First-principles data

formula  space group  case  theory  result
sodium lanthanum titanate  P4/mmm  (100) plane strained biaxially by +2%  PET-OMAD-S (machine-learned potential)  energy relative to the unstrained cell 9.901 meV/atom; mean in-plane stress, positive in tension 6.663 GPa
Pca21 ZrO2(110) on R-3 MgTiO3(10-14)  -  -  r2SCAN+rVV10 with HSE06 band edges  valence offset (film less substrate) 0.08 eV; conduction offset (film less substrate) 0.31 eV
KHg2RhBr8  P-1  -  r2SCAN+rVV10  nearest neighbours (Rh–Br) 2.47 Å; nearest neighbours (Hg–Br) 2.61 Å; nearest neighbours (K–Br) 3.18 Å
Sr2SeS  P4/mmm  (100) surface, ending in half a plane of SrSe over SrS  r2SCAN+rVV10  surface energy 0.79 J/m²